Calculated properties

PET-MAD-S 1.6 (machine-learned potential) run on Cu4TiTe4 (I-42m, tetragonal) finished: unit cell volume = 429.2 Å³, number of atoms in the cell = 18
r2SCAN+D3(BJ) run on BiSbTe3 (P21/m, monoclinic) finished: unit cell volume = 339.2 Å³, number of formula units Z = 2
PBE run on Ni9Se2S6 (I4/mmm) finished: unit cell volume = 527.0 Å³, number of atoms in the cell = 34, volume per atom = 15.50 Å³
MACE-MPA-0+D3(BJ) (machine-learned potential) run on gamma-InSe finished: unit cell volume (hexagonal axes) = 362.2 Å³, number of atoms in the cell = 12
r2SCAN+rVV10 run on CoPSe (P213, cubic) finished: unit cell volume (Z = 4) = 172.4 Å³, volume per atom = 14.37 Å³
r2SCAN run on ZrFePH (P4/nmm, tetragonal) finished: unit cell volume (Z = 2) = 89.76 Å³
r2SCAN+U run on VO2(B) (C2/m) finished: unit cell volume = 273.1 Å³, number of formula units Z = 8, volume per atom = 11.38 Å³
SevenNet-0 (machine-learned potential) run on IrGe (P213, cubic) finished: unit cell volume = 119.5 Å³, number of formula units Z = 4
r2SCAN+rVV10 run on PrCoGe2 (Cmcm, orthorhombic) finished: unit cell volume (16 atoms) = 297.1 Å³
PET-MAD-S 1.6 (machine-learned potential) run on Sb2AsTe (R-3m) finished: unit cell volume (hexagonal axes) = 333.0 Å³, number of atoms in the cell = 12, volume per atom = 27.75 Å³
PET-OMAD-S (machine-learned potential) run on Nb2Ag (I4/mmm, tetragonal) finished: unit cell volume (6 atoms) = 103.0 Å³
HISS run on Fe3In2Si4 (Cmcm, orthorhombic) finished: unit cell volume (Z = 4) = 480.1 Å³, volume per atom = 13.34 Å³